Simulation summary

[r²SCAN] orthorhombic samarium terbium sulfide SmTbS3 (space group Pnma, #62) (remark: 4f levels left out): energy above hull = 0.0 meV/atom, density = 6.02 g/cm³
[r²SCAN] cubic intermetallic Ni2ZrAl (space group Fm-3m, #225): plasma frequency = 4.57 eV, rms Fermi velocity = 3.80 ×10⁵ m/s, resistivity times mean free path = 9.42 ×10⁻¹⁶ Ω m²
[r2SCAN+rVV10 shifted to the HSE06 gap] orthorhombic barium calcium zinc phosphide BaCaZnP2 (space group Cmc21, #36): calculated onset above band gap = 0.50 eV, onset of direct absorption at 10 per μm = 2.44 eV, direct absorption at 589 nm = 3.6 per μm, efficiency of an ideal solar cell 0.5 μm thick by direct absorption = 21.7 %
[r2SCAN+rVV10] Pmmn Cu3Sn(001) on P6/mmm CoSn(10-10): work of separation = 2.59 J/m², shortest distance across = 2.59 Å, contact potential = 0.34 eV
[r²SCAN] NiIn6 (space group P4/mmm): absorption of a small sphere in water (400 to 700 nm) = 8.0 μm²/μm³, absorption of a small sphere in water (700 to 1350 nm) = 1.8 μm²/μm³
[r²SCAN] A15 OsMo3 (space group Pm-3n, #223), Mössbauer signal from 189Os nuclei: isomer shift against a source of ¹⁸⁹Ir (Os) = -1.40 mm/s, quadrupole coupling (Os) = 0.00 mm/s
[r²SCAN] tetragonal yttrium nickel iridium boride YNi2IrB (space group P4/mmm, #123): interband ε2 (0.5 eV) = 40, interband ε2 (0.75 eV) = 30, interband ε2 (1 eV) = 17, interband ε2 (1.25 eV) = 20, interband ε2 (1.5 eV) = 20, interband ε2 (2 eV) = 22
[r2SCAN+rVV10] monoclinic rubidium barium protactinium selenide Rb2BaPaSe4 (space group P2/m, #10): volume = 35 Å³/atom
[r²SCAN] LaNbSi (space group P4/nmm), no spin: formation energy = -0.6 eV/atom
[HSE] monoclinic Mg6SSe5 (space group C2/m, #12): formation energy = -1.4 eV/atom
[r²SCAN] rhombohedral intermetallic Zr2V3Ru (space group R-3m, #166): formation energy = -0.3 eV/atom
[phonons at Γ and the response to a field (r2SCAN+rVV10)] MgSnSb2 (space group I-42d), temperature: 600, bands: hse06, carriers: electrons, doping: 19: static permittivity, as AMSET was given it = 13.6, polar phonon's effective energy = 24 meV
[v2-sregTM] PbSi3CGe3 (space group Amm2), +2.25% biaxial strain in the (010) plane: density of states within about 0.2 eV of the Fermi level = 0.265 states/eV per atom
[r2SCAN+rVV10] orthorhombic neodymium ytterbium selenide NdYbSe3 (space group Cmcm, #63) (remark: One compound that might be among its lowest competing phases, Nd4Yb11Se22 (structure by analogy, space group C2/m, with 37 atoms in its primitive cell), went uncalculated, so the energy above the hull may be too low): energy above hull = 35 meV/atom
[r²SCAN] AgSnGe2Se4 (space group Fmm2): quadrupole coupling size (Ge) = 11.5 MHz, highest NQR line (Ge) = 1.80 MHz
[r²SCAN] C15 V2Ta, Va_V[0], V-rich: unrelaxed formation energy = 3.11 eV, change of net moment = 0.0 μB